DFT results

crystal	space group	functional	unit cell volume [Å³]	number of atoms in the cell
intermetallic Rh2TiSn	I4/mmm	PBE+D3	122.6	8